DFT results

Formula & Space group & Case & Method & Remark & Result \\
\hline
melt-quenched amorphous Si–B–Zn–La–O (17.7 at.% Si, 9.4 at.% B, 6 at.% Zn, 4.5 at.% La and 62.3 at.% O) & - & - & r²SCAN+rVV10 & a learned potential made the glass & longitudinal speed of sound 4.56 km/s; transverse speed of sound 2.60 km/s \\
tetragonal BaSe$_{3}$(001)/tetragonal Ca$_{4}$As$_{2}$O(001) stack & - & - & r²SCAN+rVV10 & - & work of separation 0.860 J/m²; shortest distance across 2.42 Å; interface dipole 1.48 eV \\
B2 AuSc & - & neutral Sc vacancy, μ_Sc at the Sc-rich limit & r²SCAN & - & unrelaxed formation energy 2.38 eV; change of net moment 0.0 μB \\
In$_{6}$Ba$_{4}$O$_{13}$ & Iba2 & - & r²SCAN + SOC & The undoped crystal's own electrons and holes change the coefficient by 10 μV/K or more up to 10¹⁸ per cm³ at 900 K, and the second set's often at heavier doping and lower temperature too. Those values hang on the gap, and on giving electrons and holes the same relaxation time. r2SCAN usually makes a gap too narrow. HSE06 gives these bands a gap of 1.65 eV & undoped Seebeck coefficient with scattering by density of states (600 K) -672 μV/K; undoped Seebeck coefficient with scattering by density of states (900 K) -445 μV/K \\
InBPSb & R3m & - & r²SCAN & - & density 5.365 g/cm³; mean distance to the nearest neighbour 2.332 Å; lattice constant a 3.514 Å; lattice constant c 48.34 Å; mean distance from the B site to its 4 nearest neighbours 2.183 Å \\
MnK$_{2}$RbBr$_{6}$ & P2$_{1}$/c & - & r²SCAN+U+rVV10 & - & energy above hull 70 meV/atom; density 3.50 g/cm³ \\
BiGaPd$_{2}$Ti$_{2}$ & I$\bar{4}$2d & T = 300 K & r²SCAN & - & lattice thermal conductivity within one 100 nm grain (a) 3.5 W/(m K); lattice thermal conductivity within one 100 nm grain (b) 3.5 W/(m K); lattice thermal conductivity within one 100 nm grain (c) 3.4 W/(m K) \\
Y2Ni3Al & P63/mmc & - & r²SCAN & - & unscreened plasma energy of free electrons 3.56 eV; least unscreened plasma energy over polarisations 2.93 eV; lowest plasmon 14.31 eV; plasmonic quality −ε1/ε2 at 633 nm 0.24; sunlight absorbed by an opaque piece 39 %; daylight through a 10 nm film 23 % \\
tetragonal WSrO$_{4}$ & - & - & r²SCAN & - & compliances at 0 K (S11 + S12) 6.85 1/TPa; compliances at 0 K (S13) -2.82 1/TPa; compliances at 0 K (S33) 11.7 1/TPa \\
melt-quenched amorphous SiAsTeS (atomic ratio Si:As:Te:S = 10:5:50:35) & - & - & r²SCAN+rVV10 & a learned potential made the glass; the alloy has partly unmixed; this method failed its lab check; its conductivities tend to be low & Allen-Feldman thermal conductivity (100 K) 0.125 W/(m K); Allen-Feldman thermal conductivity (150 K) 0.132 W/(m K); Allen-Feldman thermal conductivity (200 K) 0.134 W/(m K); Allen-Feldman thermal conductivity (250 K) 0.136 W/(m K); Allen-Feldman thermal conductivity (400 K) 0.138 W/(m K); Allen-Feldman thermal conductivity (500 K) 0.138 W/(m K) \\
SrLiAs & Pnma & - & r²SCAN & - & energy above hull 0.0 meV/atom; cohesive energy 3.29 eV/atom; density 4.04 g/cm³ \\
FeCoSn4 & I422 & (101) surface, ending in half a plane of Sn over Sn and Co and, on the other side, ending in half a plane of Sn over Fe & r²SCAN & - & mean surface energy 0.70 J/m²; mean tensile surface stress averaged over directions 1.3 N/m \\
W$_{2}$NbS$_{5}$Te & Cm & free-standing 2D crystal, 2-layer stack & rVV10 & - & cleavage energy 0.50 J/m² \\
Th$_{2}$C & R$\bar{3}$m & - & r²SCAN+D4 & - & volume 24.6 Å³ per atom \\
(100) Bi$_{2}$CsF$_{7}$ surface & Cmmm & slab thickness = 3.6 Å & r²SCAN & - & surface energy 0.29 J/m² \\
SnSr$_{2}$Si & Amm2 & - & r²SCAN & - & field gradient Vzz (Sn) -18.6 ×10²¹ V/m²; field gradient's asymmetry (Sn) 0.67; field gradient Vzz (Si) -4.02 ×10²¹ V/m²; field gradient's asymmetry (Si) 0.70 \\
PdSiP & C2/m & - & r²SCAN & - & nearest neighbours (Si–P) 2.25 Å; nearest neighbours (Pd–Si) 2.34 Å \\
Co$_{2}$Pa & P$\bar{3}$m1 & - & r²SCAN+rVV10 & - & calculated band gap 0.00 eV \\
(01$\bar{1}$8) BiSbTeSe$_{2}$ surface & R3m & - & r²SCAN+rVV10 & - & surface energy 0.38 J/m² \\
In$_{5}$CuS$_{8}$ & P$\bar{4}$2m & - & r²SCAN & - & mean Bader charge (Cu) 0.53 e; mean Bader charge (In) 1.32 e; mean Bader charge (S) -0.89 e \\
Zn$_{2}$RhLi & Fm$\bar{3}$m & - & r²SCAN & - & density 7.55 g/cm³; energy above competing phases -28 meV/atom; cohesive energy 2.92 eV/atom; states at Fermi level 0.29 per eV per atom \\
VSe & P6$_{3}$/mmc & - & HSE & not the ground state; doubtful & calculated band gap 1.27 eV \\
SrMgB2O5 & P21/c & F on O's site, site 4e at 0.13 0.18 0.88 & HSE & - & transition level above valence band (+1/-1) 4.73 eV; transition level below conduction band (+1/-1) 1.90 eV \\
ZnMgO$_{2}$ & I$\bar{4}$2d & T = 300 K & r²SCAN & - & lattice thermal conductivity (a) 29 W/(m K); lattice thermal conductivity (b) 29 W/(m K); lattice thermal conductivity (c) 31 W/(m K) \\
SnMgPSb & I2$_{1}$2$_{1}$2$_{1}$ & - & PET-OMat-S (machine-learned potential) & - & volume 30.2 Å³ per atom \\
TlMgAsO4·6H2O & Pmn21 & - & HSE & - & electronic permittivity 2.54; refractive index 1.59; birefringence 0.009; reflectance below the gap 0.052; electronic polarisability 19.4 Å³ per formula unit \\
Ru$_{2}$SrBa$_{3}$O$_{9}$ & C2/c & - & r²SCAN shifted to the HSE06 gap & - & refractive index at long wavelengths 2.19; electronic permittivity 4.80; refractive index at 589 nm 2.32; birefringence at long wavelengths 0.105; birefringence at 589 nm 0.177; Abbe number 9.0 \\
defect chalcopyrite Al$_{2}$CdS$_{4}$ & - & T = 600 K & r²SCAN & - & cubic forces at classical thermal displacements percent of harmonic 25; four phonon percent of heat carrying phonons scattering 17; tunnelling percent of conductivity 4 \\
CaB$_{3}$O$_{4}$(OH)$_{3}$·H$_{2}$O & P2$_{1}$/c & - & r²SCAN & - & mean Bader charge (Ca) 1.68 e; mean Bader charge (H) 0.62 e; mean Bader charge (B) 2.43 e; mean Bader charge (O) -1.51 e \\
(110) InNa$_{4}$Br$_{5}$ surface & I4/m & slab thickness = 13.5 Å & LDA & - & surface electron affinity 2.26 eV \\
Nb4W3 & R-3m & (0001) surface, 19.4 Å film & MACE-MPA-0 (machine-learned potential) & - & surface energy 3.28 J/m² \\
Zn$_{2}$AgSrGe & Imm2 & - & r²SCAN & - & field gradient Vzz (Ge) 6.34 ×10²¹ V/m²; field gradient's asymmetry (Ge) 0.15; quadrupole coupling size (Ge) 30.0 MHz; highest NQR line (Ge) 5.00 MHz \\